DFT results

r²SCAN+U predicts that PrCrTeO6 (P-31c) (at 300 K) has a lattice thermal conductivity (a) of 8.2 W/(m K), a lattice thermal conductivity (b) of 8.2 W/(m K) and a lattice thermal conductivity (c) of 6.7 W/(m K).
LAK predicts that tetragonal HgGaS2 (I4/mcm, No. 140) (in the InGaS2 lattice) has a calculated band gap of 0.00 eV.
DFT (r2SCAN) gives orthorhombic MnFeGe (Pnma, No. 62) a shear modulus of 64.0 GPa, a Young's modulus of 166 GPa, a Poisson ratio of 0.30, a density of 7.62 g/cm³, a hydrostatic bulk modulus of 139 GPa and a universal anisotropy index of 1.4.
DFT-LDA gives tetragonal indium arsenate (InAsO4) (I41/a, No. 88) a static dielectric constant of 16.0.